First-principles data

When N on the S site in AgCd₂InS₄ (No. 121) is calculated with DD-RSH-CAM, the trap level Et − Ev (0/1-) is 1.08 eV and the trap depth Ec − Et (0/1-) is 1.22 eV. When interstitial H in Ag2InAlTe4 (I-4) is calculated with r²SCAN+rVV10 with HSE06 band edges, the trap level Et − Ev (1+/1-) is 0.77 eV and the trap depth Ec − Et (1+/1-) is 0.75 eV. When N on Se's site in Ge3SeS2 (P21/m) is calculated with r²SCAN+rVV10 with HSE06 band edges, the trap level Et − Ev (0/1-) is 0.02 eV and the trap depth Ec − Et (0/1-) is 0.88 eV. We ran HSE on Cl on the S site in BaAl₄S₇ (No. 31) (site 2a at 0 0.86 0.52) and found that its trap level Et − Ev (1+/1-) is 3.51 eV and its trap depth Ec − Et (1+/1-) is 0.64 eV. When Sn on Sb's site in Sb4Se3S3 (Pmc21) (site 2b at 0.5 0.42 0.94) is calculated with HSE (remark: further charges may be stable), the trap level Et − Ev (1+/1-) is 0.46 eV and the trap depth Ec − Et (1+/1-) is 1.03 eV. When P on the Si site in Y₂SiO₅ (No. 14) is calculated with DD-RSH-CAM, the trap level Et − Ev (1+/1-) is 6.42 eV and the trap depth Ec − Et (1+/1-) is 1.76 eV. We ran HSE on Br on the Se site in LiTbSe₂ (No. 166) (remark: further charges may be stable; 4f levels left out) and found that its trap level Et − Ev (1+/0) is 2.29 eV and its trap depth Ec − Et (1+/0) is 0.02 eV. We ran DD-RSH-CAM on Si on the Al site in Mg₂Al₂S₅ (No. 164) and found that its trap level Et − Ev (1+/1-) is 2.31 eV and its trap depth Ec − Et (1+/1-) is 1.36 eV. We ran r²SCAN with HSE06 band edges on Si vacancy in CaTiSiO5 (C2/c) (remark: further charges may be stable) and found that its trap level Et − Ev (4+/2+) is 1.41 eV, its trap depth Ec − Et (4+/2+) is 3.28 eV, its trap level Et − Ev (2+/1+) is 1.83 eV, its trap depth Ec − Et (2+/1+) is 2.86 eV, its trap level Et − Ev (1+/2-) is 2.04 eV and its trap depth Ec − Et (1+/2-) is 2.65 eV. When a missing Al atom in Al₄SnSe₇ (No. 7) (site 2a at 0.5 0.07 0.0) is calculated with r²SCAN+rVV10 with HSE06 band edges, the trap level Et − Ev (2-/3-) is 1.94 eV and the trap depth Ec − Et (2-/3-) is 1.27 eV. We ran r²SCAN+rVV10 with HSE06 band edges on Cu vacancy in Cu2BeSiTe4 (I-42m) and found that its trap level Et − Ev (0/1-) is 0.04 eV and its trap depth Ec − Et (0/1-) is 0.78 eV. When H in an interstitial position in beta-Cs₂I₄O₁₁ is calculated with r²SCAN with HSE06 band edges, the trap level Et − Ev (1+/1-) is 2.73 eV and the trap depth Ec − Et (1+/1-) is 1.60 eV.